formula  symmetry  theory  conventional cell volume (8 atoms) [Å³]
CuO  Fm-3m, no. 225  PBEsol  72.92